Calculations on GeSeS in Pmm2, no. 25 with r²SCAN+rVV10 yield an electron mass (along a) of 0.20 m_e, an electron mass (along c) of 0.33 m_e and an electron mass (along b) of 0.42 m_e.
With r²SCAN+rVV10, we obtain for K3CePu2S6 in C2/m, no. 12 an electron mass (along b) of 8.2 m_e and an electron mass (along a) of 13 m_e.
Calculations on K2LiMgCl5 in Cmc2_1, no. 36 with r²SCAN+rVV10 yield an electron mass (along a) of 0.39 m_e, an electron mass (along b) of 0.46 m_e and an electron mass (along c) of 0.49 m_e.
With r²SCAN+rVV10, we obtain for C14H16Cl2PtS2 in P-1 an electron mass (at 22° from the normal to the bc plane) of 1.9 m_e, an electron mass (at 10° from [01−1]) of 2.8 m_e and an electron mass (at 8° from [111]) of 17 m_e.
With r2SCAN, we obtain for CsRbRu2O8 in C2/m an electron mass (at 14° from the normal to the ab plane) of 8.8 m_e and an electron mass (along b) of 12 m_e.
With r2SCAN, we obtain for Sr2Cu2ZrSe5 in C2/m, no. 12 an electron mass (along b) of 0.25 m_e, an electron mass (at 15° from [10−1]) of 0.47 m_e and an electron mass (at 7° from [101]) of 3.4 m_e.
Calculations on Rb3Ag(SeO4)2 in P-3m1, no. 164 with r2SCAN yield an electron mass (in the ab plane) of 0.45 m_e and an electron mass (along c) of 0.65 m_e.
With r²SCAN+U+rVV10, we obtain for Tl4VCl7 in C2/m, no. 12 an electron mass (along c) of 23 m_e.